Computed values

- Cu3Au-type Zr3In: PBE net magnetisation per formula unit 0.00 μ_B
- Cs2LiScBr6 (#164): r2SCAN M_tot 0.00 μB per formula unit
- Zn3Be2O5 (C2): r2SCAN net magnetic moment 0.00 μB per formula unit
- Mg3CoCr8F48 (P-1): r2SCAN+rVV10 (remark: the magnetic order is undecided) total magnetic moment 5.00 μB/formula unit
- Co2Pt3Ni2 (R3m): PBEsol (remark: another spin order may be lower) net magnetisation per formula unit 5.89 μ_B
- Na3PaNp2N6 (C2/m): r2SCAN net moment per formula unit 4.00 μB
- WV2S2Se4 (#8): r2SCAN+D3(BJ) (remark: another spin order may be lower) total spin moment 1.70 μB per formula unit
- LiSrSeI (P63mc): PBE magnetic moment 0.00 μB/formula unit